Simulation summary

Boltzmann equation in r2SCAN+rVV10 predicts that Ba2O10W3 (space group C2/m) (remark: without scattering by electrons) has a ratio of the best direction's lattice thermal conductivity to the worst's at 300 K by the Boltzmann equation in r2SCAN of 1.18, a lattice thermal conductivity in its worst direction at 300 K by the Boltzmann equation in r2SCAN of 2.58 W/(m K), a mean lattice thermal conductivity at 300 K by the Boltzmann equation in r2SCAN of 2.77 W/(m K) and a mean lattice thermal conductivity in r2SCAN with dispersion forces at 300 K in grains of 20 nm of 1.55 W/(m K).